rev-vdW-DF2 predicts that Nb2SiSe2 (No. 166) has a volume of the unit cell (hexagonal axes, 15 atoms) of 301.0 Å³.
GGA-PBEsol predicts that scheelite-type barium tungstate has a volume of the unit cell of 397.5 Å³, a number of atoms in the cell of 24 and a volume per atom of 16.56 Å³.
r2SCAN+rVV10 gives InBPSb (No. 160) a volume of the unit cell (hexagonal axes) of 260.7 Å³, a number of atoms in the cell of 12 and a volume per atom of 21.73 Å³.
MACE-MPA-0 (machine-learned potential) predicts that ScRuCoP2 (No. 119) has a volume of the unit cell of 136.9 Å³ and a number of formula units Z of 2.
PET-MAD-S 1.6 (machine-learned potential) predicts that Ca2Pt2Pd2P3 (No. 119) has a volume of the unit cell of 321.9 Å³ and a number of atoms in the cell of 18.
GGA-PBEsol predicts that Mg4SSe2Te (Aem2) has a volume of the unit cell (32 atoms) of 856.5 Å³.
r²SCAN predicts that La2Sc2InN5 (No. 160) has a volume of the unit cell (hexagonal axes) of 429.6 Å³, a number of atoms in the cell of 30 and a volume per atom of 14.32 Å³.
GGA-PBE predicts that wurtzite boron nitride has a volume of the unit cell (Z = 2) of 23.84 Å³ and a volume per atom of 5.961 Å³.